compound & symmetry & theory & result \\
\hline
Ti$_{2}$Rh$_{9}$Cu & No. 123 & DFT-r2SCAN & ΔH$_{f}$ -0.43 eV/atom \\
YMgInSe$_{3}$ & No. 63 & r²SCAN+rVV10 & V$_{zz}$ at the Y nucleus 4.84 ×10²¹ V/m²; (V$_{xx}$ − V$_{yy}$)/V$_{zz}$ at the Y site 0.31; V$_{zz}$ at the Mg nucleus -1.56 ×10²¹ V/m²; (V$_{xx}$ − V$_{yy}$)/V$_{zz}$ at the Mg site 0.01; abs(C$_{Q}$) for Mg 7.52 MHz; maximum magnesium nuclear quadrupole resonance (NQR) frequency 2.26 MHz \\